{"compound": "monoclinic praseodymium orthotantalate", "space_group": "P2/c, No. 13", "method": "r²SCAN", "unit cell volume (12 atoms) [Å³]": 161.6}
{"compound": "orthorhombic ordered Hf0.4Zr0.6N", "space_group": "Immm, No. 71", "method": "GGA-PBEsol", "unit cell volume (20 atoms) [Å³]": 232.3, "volume per atom [Å³]": 11.62}
{"compound": "orthorhombic InB3N3P", "space_group": "Imm2, No. 44", "method": "rev-vdW-DF2", "unit cell volume [Å³]": 215.0, "number of atoms in the cell": 16}
{"compound": "orthorhombic Rb2SiAs2", "space_group": "Ibam, No. 72", "method": "r²SCAN+rVV10", "unit cell volume [Å³]": 633.2, "number of atoms in the cell": 20}
{"compound": "chalcopyrite silver gallium ditelluride", "method": "PET-OMAD-S (machine-learned potential)", "unit cell volume [Å³]": 480.1, "number of formula units Z": 4, "volume per atom [Å³]": 30.00}
{"compound": "tetragonal V4CrCo3", "space_group": "P4/mmm, No. 123", "method": "GGA-PBEsol", "unit cell volume (8 atoms) [Å³]": 93.40}
{"compound": "rhombohedral Pb4HgSe2Te3", "space_group": "R3m, No. 160", "method": "HSE", "unit cell volume (hexagonal axes) [Å³]": 949.5, "number of formula units Z": 3}
{"compound": "monoclinic Hf4Ni3Au", "space_group": "Pm, No. 6", "method": "r²SCAN", "unit cell volume [Å³]": 136.3, "number of atoms in the cell": 8}
{"compound": "orthorhombic ScAu5", "space_group": "Cmmm, No. 65", "method": "r²SCAN", "unit cell volume (Z = 2) [Å³]": 214.6}
{"compound": "orthorhombic Y3RhPt2InSn2", "space_group": "Amm2, No. 38", "method": "r²SCAN", "unit cell volume [Å³]": 384.7, "number of formula units Z": 2}
{"compound": "rhombohedral RbCs4AuP2", "space_group": "R-3m, No. 166", "method": "SCAN+rVV10", "unit cell volume (hexagonal axes, Z = 3) [Å³]": 874.9, "volume per atom [Å³]": 36.45}
{"compound": "cubic strontium gallate", "space_group": "Fd-3m, No. 227", "method": "r²SCAN+D4", "unit cell volume (Z = 8) [Å³]": 697.5, "volume per atom [Å³]": 12.46}
{"compound": "rock-salt cerium monosulfide", "method": "r²SCAN+D3", "unit cell volume [Å³]": 192.6, "number of formula units Z": 4}
{"compound": "monoclinic Ca2Ag2Ga", "space_group": "C2/m, No. 12", "method": "r²SCAN", "unit cell volume [Å³]": 485.2, "number of formula units Z": 4, "volume per atom [Å³]": 24.26}
{"compound": "cubic RhCuAs", "space_group": "F-43m, No. 216", "method": "AM05", "unit cell volume [Å³]": 179.8, "number of atoms in the cell": 12}
{"compound": "gamma-nickel", "method": "GGA-PBEsol", "unit cell volume (4 atoms) [Å³]": 41.49, "volume per atom [Å³]": 10.37}
{"compound": "cubic Pt2AgSn", "space_group": "Fm-3m, No. 225", "method": "PET-MAD-S 1.6 (machine-learned potential)", "unit cell volume [Å³]": 272.3, "number of formula units Z": 4}
{"compound": "rhombohedral Pb21IrV6O28(PO4)7", "space_group": "R3, No. 146", "method": "r²SCAN+rVV10", "unit cell volume (hexagonal axes) [Å³]": 3890, "number of atoms in the cell": 273}
{"compound": "ZnAg3", "space_group": "P63/mmc", "method": "r²SCAN", "unit cell volume (8 atoms) [Å³]": 131.8}
{"compound": "tetragonal ordered Mg0.25Hg0.75S", "space_group": "P-4m2, No. 115", "method": "r²SCAN", "remark": "doubtful: two programs disagree under PBEsol", "unit cell volume (8 atoms) [Å³]": 201.6}
{"compound": "trigonal HfNbCN", "space_group": "P3m1, No. 156", "method": "PET-OMAD-S (machine-learned potential)", "unit cell volume (Z = 1) [Å³]": 44.81}
{"compound": "tetragonal Hf2Nb7V2Tc", "space_group": "P4/mmm, No. 123", "method": "r²SCAN", "unit cell volume [Å³]": 211.2, "number of atoms in the cell": 12}
{"compound": "monoclinic K3Y2US6", "space_group": "C2/m, No. 12", "method": "r²SCAN+rVV10", "unit cell volume (24 atoms) [Å³]": 626.2, "volume per atom [Å³]": 26.09}
{"compound": "K2NiF4-type dicalcium germanate", "method": "GGA-PBEsol", "unit cell volume [Å³]": 162.8, "number of formula units Z": 2}
{"compound": "monoclinic Mo3Al8", "space_group": "C2/m, No. 12", "method": "r²SCAN", "unit cell volume [Å³]": 328.0, "number of atoms in the cell": 22}
{"compound": "tetragonal Ga4NPAs2", "space_group": "I-4, No. 82", "method": "GGA-PBEsol", "unit cell volume (16 atoms) [Å³]": 297.4}
{"compound": "orthorhombic ScNiGe", "space_group": "Pnma, No. 62", "method": "r²SCAN", "unit cell volume (Z = 4) [Å³]": 184.8}
{"compound": "cubic Zr3Al", "space_group": "Pm-3m, No. 221", "method": "GGA-PBE", "unit cell volume (Z = 1) [Å³]": 84.10}
{"compound": "MgYAuCu", "space_group": "F-43m", "method": "GGA-PBEsol", "unit cell volume [Å³]": 302.8, "number of atoms in the cell": 16}
{"compound": "tetragonal SrCdBiF", "space_group": "P4/nmm, No. 129", "method": "LDA", "unit cell volume (Z = 2) [Å³]": 179.1, "volume per atom [Å³]": 22.39}
{"compound": "Sn3Se4S", "space_group": "C2/m", "method": "r²SCAN+rVV10", "unit cell volume (32 atoms) [Å³]": 1011}
{"compound": "monoclinic HfIr3CoRh2As4", "space_group": "Pm, No. 6", "method": "GGA-PBE", "unit cell volume [Å³]": 170.1, "number of atoms in the cell": 11}